DFT results

Q: What does DFT-PBEsol give for Al<sub>6</sub>C<sub>3</sub>N<sub>2</sub> (R-3m, no. 166)?
A: The unit-cell volume (hexagonal axes, 33 atoms) is 370.5 Å³.

Task: estimate the PET-OMat-S (machine-learned potential) result for LiNbO3-type iron titanium trioxide.
Answer: unit-cell volume (hexagonal axes, 30 atoms) 326.1 Å³